- indium fluoride (InF3) in R-3c, No. 167, fluorine vacancy (V_F), defect formation energy minimized over growth conditions: r2SCAN with HSE06 band edges formation energy in the +1 charge state with the Fermi level at the valence band maximum -3.99 eV, formation energy in the 0 charge state with the Fermi level at the valence band maximum 1.52 eV, formation energy in the -1 charge state with the Fermi level at the valence band maximum 6.69 eV
- AgZnGaS3 in C2221, No. 20: r2SCAN average volume per atom 20.8 Å³/atom
- V3SiC in Cmcm, No. 63: phonons alone in r2SCAN, at 300 K conduction-electron mean free path at 300 K calculated with r2SCAN plus any correction for spin-orbit interaction 3.4 nm, resistivity due to phonon scattering at 300 K, calculated with the r2SCAN functional and any correction for spin-orbit interaction 48.94 μΩ cm
- Y3Ni6Ga2 in Im-3m, No. 229: r2SCAN unscreened plasma energy ħω_pl 2.2 eV, r.m.s. band velocity at the Fermi level 0.22 ×10⁶ m/s, sum of the spin-up and spin-down DOS at the Fermi energy 0.60 per eV per atom, λ 0.40, electron-phonon coupling parameter for transport 0.37, phonon energy at which the cumulative transport electron-phonon coupling reaches half its total 16 meV